Calculated properties

r2SCAN+SOC predicts that electrons in IrSb3 in Im-3 (remark: The undoped crystal's own electrons and holes change the coefficient by 10 μV/K or more up to 10¹⁸ per cm³ at 600 K and up to 10¹⁹ at 900 K, and the second set's often at heavier doping and lower temperature too. Those values, of which some even have their sign reversed, hang on the gap, and on giving electrons and holes the same relaxation time. HSE06 gives these bands a gap of 0.70 eV) has a Seebeck coefficient at 600 K and a carrier concentration of 1e+18 cm⁻³ of -424 μV K⁻¹, a Seebeck coefficient at 600 K and a carrier concentration of 1e+19 cm⁻³ of -318 μV K⁻¹, a Seebeck coefficient at 600 K and a carrier concentration of 1e+20 cm⁻³ of -178 μV K⁻¹ and a Seebeck coefficient at 600 K and a carrier concentration of 1e+21 cm⁻³ of -100 μV K⁻¹.
HSE06+SOC predicts that p-type transport in Nb2BaO6 in C222_1, No. 20 (remark: The holes are so heavy that they may hop rather than move in bands, which the calculation assumes) has a Seebeck coefficient at 600 K and a carrier concentration of 1e+18 cm⁻³ of 780 μV K⁻¹, a Seebeck coefficient at 600 K and a carrier concentration of 1e+19 cm⁻³ of 582 μV K⁻¹, a Seebeck coefficient at 600 K and a carrier concentration of 1e+20 cm⁻³ of 384 μV K⁻¹ and a Seebeck coefficient at 600 K and a carrier concentration of 1e+21 cm⁻³ of 188 μV K⁻¹.
r2SCAN+SOC predicts that p-type transport in La2NSeF in C2/m, No. 12 has a Seebeck coefficient at 600 K and a carrier concentration of 1e+18 cm⁻³ of 741 μV K⁻¹, a Seebeck coefficient at 600 K and a carrier concentration of 1e+19 cm⁻³ of 543 μV K⁻¹, a Seebeck coefficient at 600 K and a carrier concentration of 1e+20 cm⁻³ of 344 μV K⁻¹ and a Seebeck coefficient at 600 K and a carrier concentration of 1e+21 cm⁻³ of 146 μV K⁻¹.
r2SCAN+SOC predicts that electrons in AuAsTeO6 in P-31c (remark: The undoped crystal's own electrons and holes change the coefficient by 10 μV/K or more up to 10²⁰ per cm³ at 300 K, up to 10²⁰ at 600 K and up to 10²⁰ at 900 K, and the second set's often at heavier doping and lower temperature too. Those values, of which some even have their sign reversed, hang on the overlap, and on giving electrons and holes the same relaxation time. r2SCAN can close a real gap) has a Seebeck coefficient at 600 K and a carrier concentration of 1e+18 cm⁻³ of 8 μV K⁻¹, a Seebeck coefficient at 600 K and a carrier concentration of 1e+19 cm⁻³ of 7 μV K⁻¹ and a Seebeck coefficient at 600 K and a carrier concentration of 1e+20 cm⁻³ of 0 μV K⁻¹.
HSE06+SOC gives p-type transport in KBe2BO3F2 in R32, No. 155 a Seebeck coefficient at 600 K and a carrier concentration of 1e+18 cm⁻³ of 784 μV K⁻¹, a Seebeck coefficient at 600 K and a carrier concentration of 1e+19 cm⁻³ of 585 μV K⁻¹, a Seebeck coefficient at 600 K and a carrier concentration of 1e+20 cm⁻³ of 387 μV K⁻¹ and a Seebeck coefficient at 600 K and a carrier concentration of 1e+21 cm⁻³ of 190 μV K⁻¹.
HSE06+SOC gives p-type transport in AlGaZnTe2Se2 in P1, No. 1 a Seebeck coefficient at 600 K and a carrier concentration of 1e+18 cm⁻³ of 565 μV K⁻¹, a Seebeck coefficient at 600 K and a carrier concentration of 1e+19 cm⁻³ of 370 μV K⁻¹, a Seebeck coefficient at 600 K and a carrier concentration of 1e+20 cm⁻³ of 194 μV K⁻¹ and a Seebeck coefficient at 600 K and a carrier concentration of 1e+21 cm⁻³ of 91 μV K⁻¹.
HSE06+SOC gives electrons in Ba5OSe4 in I4 a Seebeck coefficient at 600 K and a carrier concentration of 1e+18 cm⁻³ of -605 μV K⁻¹, a Seebeck coefficient at 600 K and a carrier concentration of 1e+19 cm⁻³ of -408 μV K⁻¹, a Seebeck coefficient at 600 K and a carrier concentration of 1e+20 cm⁻³ of -219 μV K⁻¹ and a Seebeck coefficient at 600 K and a carrier concentration of 1e+21 cm⁻³ of -67 μV K⁻¹.
HSE06+SOC predicts that CB electrons in Ga5Ca3 in Cmcm, No. 63 has a Seebeck coefficient at 600 K and a carrier concentration of 1e+18 cm⁻³ of 12 μV K⁻¹, a Seebeck coefficient at 600 K and a carrier concentration of 1e+19 cm⁻³ of 12 μV K⁻¹ and a Seebeck coefficient at 600 K and a carrier concentration of 1e+20 cm⁻³ of 13 μV K⁻¹.
r2SCAN+SOC predicts that p-type transport in AlFe4VSi2 in R-3m, No. 166 (remark: The undoped crystal's own electrons and holes change the coefficient by 10 μV/K or more up to 10¹⁸ per cm³ at 600 K and up to 10¹⁹ at 900 K, and the second set's often at heavier doping and lower temperature too. Those values hang on the gap, and on giving electrons and holes the same relaxation time) has a Seebeck coefficient at 600 K and a carrier concentration of 1e+18 cm⁻³ of 512 μV K⁻¹, a Seebeck coefficient at 600 K and a carrier concentration of 1e+19 cm⁻³ of 442 μV K⁻¹, a Seebeck coefficient at 600 K and a carrier concentration of 1e+20 cm⁻³ of 254 μV K⁻¹ and a Seebeck coefficient at 600 K and a carrier concentration of 1e+21 cm⁻³ of 108 μV K⁻¹.
r2SCAN+SOC predicts that CB electrons in Hg5Te4S in R3m, No. 160 (remark: The undoped crystal's own electrons and holes change the coefficient by 10 μV/K or more up to 10¹⁹ per cm³ at 300 K, up to 10²⁰ at 600 K and up to 10²⁰ at 900 K, and the second set's often at heavier doping and lower temperature too. Those values hang on the gap, and on giving electrons and holes the same relaxation time. r2SCAN usually makes a gap too narrow) has a Seebeck coefficient at 600 K and a carrier concentration of 1e+19 cm⁻³ of -40 μV K⁻¹ and a Seebeck coefficient at 600 K and a carrier concentration of 1e+20 cm⁻³ of -111 μV K⁻¹.
r2SCAN+SOC predicts that CB electrons in CsNa2Be6B5O15 in C2, No. 5 has a Seebeck coefficient at 600 K and a carrier concentration of 1e+18 cm⁻³ of -512 μV K⁻¹, a Seebeck coefficient at 600 K and a carrier concentration of 1e+19 cm⁻³ of -316 μV K⁻¹ and a Seebeck coefficient at 600 K and a carrier concentration of 1e+20 cm⁻³ of -137 μV K⁻¹.
r2SCAN+SOC predicts that CB electrons in TaCu2AgS4 in P-42m, No. 111 has a Seebeck coefficient at 600 K and a carrier concentration of 1e+18 cm⁻³ of -671 μV K⁻¹, a Seebeck coefficient at 600 K and a carrier concentration of 1e+19 cm⁻³ of -474 μV K⁻¹, a Seebeck coefficient at 600 K and a carrier concentration of 1e+20 cm⁻³ of -285 μV K⁻¹ and a Seebeck coefficient at 600 K and a carrier concentration of 1e+21 cm⁻³ of -127 μV K⁻¹.